DFT (PBEsol) run on rutile SnO2 (P42/mnm, no. 136), started as rutile finished: bulk modulus = 192 GPa [measured: bulk modulus = 212.3 GPa (adiabatic)]